Calculated properties

HSE06 with spin-orbit coupling where it matters, averaged at 300 K, over all directions run on stannite copper zinc germanium sulfide finished: mean hole mass in HSE06 = 0.75 mₑ
HSE06 with spin-orbit coupling where it matters, averaged at 300 K, over all directions run on In3Se11W4 (P321, #150), carriers: holes finished: mean hole mass in HSE06 = 0.62 mₑ
HSE06 with spin-orbit coupling where it matters, averaged at 300 K, over all directions run on As2Mg (I4122, #98) finished: mean hole mass in HSE06 = 0.41 mₑ